Hf₂Mo₂TiO₁₀ (R3m) by MS1 (remark: another spin order may be lower) -> net magnetic moment 4.00 μB/formula unit